Calculated properties

r2SCAN with HSE06 band edges run on BaTi2O5 [Pnma], Cl on O's site, site 4c at 0.1 0.25 0.92 (remark: further charges may be stable) finished: zero phonon line (hole capture at charge 0) = 3.94 eV, relaxation energy (hole capture at charge 0) = 0.77 eV, mean phonon energy (hole capture at charge 0) = 82 meV, lower bound on the Huang Rhys factor (hole capture at charge 0) = 9.5, classical barrier to nonradiative capture (hole capture at charge 0) = 3.23 eV, emission peak if radiative (hole capture at charge 0) = 3.16 eV
r2SCAN+U run on Ba2MnScO6 [No. 225] finished: plasma frequency = 2.01 eV, rms Fermi velocity = 2.30 ×10⁵ m/s, resistivity times mean free path = 29.0 ×10⁻¹⁶ Ω m², spin polarisation of current = -100 %
LAK run on CeRh3 [No. 221] finished: magnetic moment = 0.00 μB/atom
DFT (r2SCAN) run on AgAuIn2O4 [No. 187], absolute temperature 600 K finished: lattice thermal conductivity (a) = 8.3 W/(m K), lattice thermal conductivity (b) = 8.3 W/(m K), lattice thermal conductivity (c) = 9.7 W/(m K)
PET-OMat-S (machine-learned potential) run on Ta3VW2 [P4/mmm] finished: shear modulus (Hill average) = 49.73 GPa, Young's modulus (Hill average) = 138.4 GPa, elastic constant C11 = 298.0 GPa, elastic constant C12 = 167.4 GPa, elastic constant C13 = 170.8 GPa, elastic constant C33 = 298.7 GPa
DFT (r2SCAN) run on MgPtCu4 [No. 216] finished: permittivity at 633 nm (ε1) = -7.3, permittivity at 633 nm (ε2) = 23
DFT (r2SCAN) run on Mg3MoN4(110) surface [No. 31] finished: surface energy = 1.28 J/m2
DFT (r2SCAN) run on Sc4RuCo [I422] finished: volume = 19.2 Å³/atom
DFT (r2SCAN) run on TaSi [P213] finished: electrons per atom (filled shells, Ta 5d) = 4.2, band centre from the Fermi level (filled shells, Ta 5d) = -2.58 eV, electrons per atom (filled shells, Si 3p) = 2.8, band centre from the Fermi level (filled shells, Si 3p) = -3.46 eV
DFT (r2SCAN) run on Ru2CoNiAl4(100) surface [No. 139], 4.2 Å thick film finished: mean distance to the nearest neighbour = 2.444 Å, distance between the film's outermost nuclei = 2.109 Å, shortest distance between two atoms = 2.399 Å
DFT (r2SCAN) run on CaRuSn2 [Cmcm] finished: states at Fermi level with spin-orbit coupling = 0.52 per eV per atom
DFT (r2SCAN) run on Sc3Mg3IrGe2 [No. 189] finished: colour CIELAB (L*) = 72, colour CIELAB (a*) = 1, colour CIELAB (b*) = -9, colour CIELAB (C*) = 9